Computed values

According to r2SCAN and r2SCAN+rVV10, Ba<sub>4</sub>P<sub>3</sub> [No. 55] has an electronic permittivity of 8.00, an ionic permittivity of 15.2, a refractive index of 2.83, a birefringence of 0.103, a reflectance below the gap of 0.228 and an electronic polarisability of 39.1 Å³ per formula unit.
At the r2SCAN+rVV10 level, C<sub>6</sub>H<sub>16</sub>Br<sub>4</sub>Cu<sub>2</sub>N<sub>2</sub> [No. 14] shows an elastic constant (C46) of -2.8 GPa.